Simulation summary

| Crystal | Symmetry | Functional | Calculated energy band gap [eV] |
|---|---|---|---|
| RbCoBr2F | P21/m | hybrid DFT (HSE06) | 4.1 |
| Cr₂ZnGeO₆ | R3, #146 | hybrid DFT (HSE06) | 4.3 |
| AlSc₃O₆ | R3, #146 | GW (G0W0 from r²SCAN) | 6.9 |
| ScAg₃Y₂S₆ | C2/m, #12 | hybrid DFT (HSE06) | 2.5 |